r²SCAN run on monoclinic WSiC₂ [Pm, monoclinic] finished: unit cell volume (Z = 5) = 232.3 Å³
r²SCAN run on rhombohedral Hg₃SnF₆ (mercury tin fluoride) [R-3, rhombohedral] finished: conventional cell volume (hexagonal axes, Z = 3) = 536.4 Å³
r²SCAN run on monoclinic In₂GaAlO₆ (indium gallium aluminum oxide) [Cm, monoclinic] finished: unit cell volume = 241.2 Å³, number of formula units Z = 2
r²SCAN run on tetragonal intermetallic NiAuIn₄ [P4/mmm, tetragonal] finished: volume of the conventional unit cell = 128.8 Å³, number of atoms in the cell = 6